* Li2CuUSe4 (P2/m): r²SCAN nearest-neighbour Cu–Se distance 2.51 Å, nearest-neighbour Li–Se distance 2.62 Å, nearest-neighbour U–Se distance 2.69 Å
* Mg6GaGe2 (Immm): r²SCAN nearest-neighbour Mg–Ge distance 2.76 Å, nearest-neighbour Mg–Ga distance 2.77 Å
* Ba3PtAs (P21/c): r²SCAN+rVV10 nearest-neighbour Ba–Pt distance 3.15 Å, nearest-neighbour Ba–As distance 3.26 Å
* YRhPdSn (F-43m): r²SCAN nearest-neighbour Rh–Sn distance 2.89 Å, nearest-neighbour Y–Pd distance 2.89 Å, nearest-neighbour Y–Rh distance 2.89 Å